{"formula": "NiZn₂O₃", "sg": "P3̄m1", "xc": "r²SCAN+U", "magnetisation with spins free to turn [T]": 0.00, "lead of the lowest order, collinear or not, over parallel spins [meV per magnetic atom]": 2}
{"formula": "Os₂MnO₆", "sg": "P3̄1m", "xc": "r²SCAN+U", "magnetisation with spins free to turn [T]": 0.13, "net moment per magnetic atom with spins free to turn [μB]": 0.37}
{"formula": "FeSc2AlO6", "sg": "P31m", "xc": "r²SCAN+U", "magnetisation with spins free to turn [T]": 0.00, "net moment per magnetic atom with spins free to turn [μB]": 0.00}
{"formula": "Os₃Ti₄CrSr₆K₂O₂₄", "sg": "R3̄m", "xc": "r²SCAN+U", "magnetisation with spins free to turn [T]": 0.06, "net moment per magnetic atom with spins free to turn [μB]": 0.61}